r²SCAN gives Sr2AcNbO6 in P21/c an electric field gradient Vzz at Sr of -6.12 ×10²¹ V/m², a Sr quadrupolar asymmetry parameter ηQ of 0.57, an absolute value of the nuclear quadrupole coupling constant of strontium of 45.2 MHz, a highest-frequency Sr NQR line of 7.33 MHz, an electric field gradient Vzz at Ac of -17.6 ×10²¹ V/m² and an Ac quadrupolar asymmetry parameter ηQ of 0.99.